First-principles data

At the B3LYP level, tetragonal Cu2S shows a unit cell volume of 192.5 Å³ and a number of formula units Z of 4.